Calculated properties

Ag₂Ga₂Sn (P4/mbm) | r2SCAN | reflectance (450 nm): 83 % | reflectance (550 nm): 84 % | reflectance (633 nm): 87 % | reflectance (650 nm): 87 %
Lu₃Ru₂Pd (P4/mmm) | r2SCAN | reflectance (450 nm): 38 % | reflectance (550 nm): 48 % | reflectance (633 nm): 56 % | reflectance (650 nm): 58 %
Sr₃SnN (Cmmm) | r2SCAN+rVV10 | reflectance (450 nm): 41 % | reflectance (550 nm): 37 % | reflectance (633 nm): 37 % | reflectance (650 nm): 36 %
TiNbGaAl (Pmmm) | r2SCAN | reflectance (450 nm): 45 % | reflectance (550 nm): 46 % | reflectance (633 nm): 52 % | reflectance (650 nm): 54 %
WPdPt (Imm2) | r2SCAN | reflectance (450 nm): 58 % | reflectance (550 nm): 56 % | reflectance (633 nm): 57 % | reflectance (650 nm): 57 %
AgAuZn (Cm) | r2SCAN | reflectance (450 nm): 64 % | reflectance (550 nm): 74 % | reflectance (633 nm): 85 % | reflectance (650 nm): 87 %
Sc2ZrB6 (P6/mmm) | r2SCAN | reflectance (450 nm): 45 % | reflectance (550 nm): 41 % | reflectance (633 nm): 34 % | reflectance (650 nm): 32 %
TiV4Mn5 (P4/mmm) | r2SCAN | reflectance (450 nm): 48 % | reflectance (550 nm): 47 % | reflectance (633 nm): 48 % | reflectance (650 nm): 49 %
Ba₂GaSn₃ (Cm) | r2SCAN | reflectance (450 nm): 47 % | reflectance (550 nm): 45 % | reflectance (633 nm): 43 % | reflectance (650 nm): 44 %
RuSe2 (C2/m) | r2SCAN+rVV10 | reflectance (450 nm): 47 % | reflectance (550 nm): 47 % | reflectance (633 nm): 45 % | reflectance (650 nm): 44 %
LaMg₃Ru (P2₁/m) | r2SCAN | reflectance (450 nm): 56 % | reflectance (550 nm): 56 % | reflectance (633 nm): 58 % | reflectance (650 nm): 59 %
UTcNi2 (P4/mmm) | r2SCAN | reflectance (450 nm): 63 % | reflectance (550 nm): 56 % | reflectance (633 nm): 56 % | reflectance (650 nm): 57 %
Sr₂Pd₄ZnGa₃ (P-4m2) | r2SCAN | reflectance (450 nm): 53 % | reflectance (550 nm): 69 % | reflectance (633 nm): 71 % | reflectance (650 nm): 71 %
Sc6CuAu5 (Cmmm) | r2SCAN | reflectance (450 nm): 28 % | reflectance (550 nm): 30 % | reflectance (633 nm): 50 % | reflectance (650 nm): 52 %
IrCu₂Zn₈ (Immm) | r2SCAN | reflectance (450 nm): 55 % | reflectance (550 nm): 58 % | reflectance (633 nm): 67 % | reflectance (650 nm): 67 %
ScPd₅P (P4/mmm) | r2SCAN | reflectance (450 nm): 53 % | reflectance (550 nm): 63 % | reflectance (633 nm): 61 % | reflectance (650 nm): 60 %